| Formula | Symmetry | Method | Result |
|---|---|---|---|
| VRu3Ir | P21/m | r2SCAN | V-3d N(EF) per eV per V atom 0.95; Ru-4d N(EF) per eV per Ru atom 0.73; Ir-5d N(EF) per eV per Ir atom 0.51 |
| MoNbTa2 | Fm-3m | r2SCAN | Ta-5d N(EF) per eV per Ta atom 0.78; Nb-4d N(EF) per eV per Nb atom 1.23; Mo-4d N(EF) per eV per Mo atom 0.85 |
| Hf2V2Rh | I4/mmm | r2SCAN | Hf-5d N(EF) per eV per Hf atom 0.58; V-3d N(EF) per eV per V atom 0.90; Rh-4d N(EF) per eV per Rh atom 0.42 |
| BiPtCa | P63mc | r2SCAN | Ca-3d N(EF) per eV per Ca atom 0.46; Pt-5d N(EF) per eV per Pt atom 0.58; Bi-6s N(EF) per eV per Bi atom 0.024; Bi-6p N(EF) per eV per Bi atom 0.89 |
| Zn8IrSc3 | R3m | r2SCAN | Sc-3d N(EF) per eV per Sc atom 0.84; Ir-5d N(EF) per eV per Ir atom 0.23; Zn-3d N(EF) per eV per Zn atom 0.010 |
| NiCuS4 | C2/c | r²SCAN+rVV10 | Cu-3d N(EF) per eV per Cu atom 0.31; Ni-3d N(EF) per eV per Ni atom 0.52; S-3p N(EF) per eV per S atom 0.32 |
| InPr2Ge2 | P4/mbm | r2SCAN | Pr-5d N(EF) per eV per Pr atom 0.53; In-5s N(EF) per eV per In atom 0.22; In-5p N(EF) per eV per In atom 0.21; Ge-4s N(EF) per eV per Ge atom 0.050; Ge-4p N(EF) per eV per Ge atom 0.20 |
| V4C2SbS | P-6m2 | r2SCAN | V-3d N(EF) per eV per V atom 1.03; C-2p N(EF) per eV per C atom 0.056; Sb-5s N(EF) per eV per Sb atom 0.021; Sb-5p N(EF) per eV per Sb atom 0.35; S-3p N(EF) per eV per S atom 0.091 |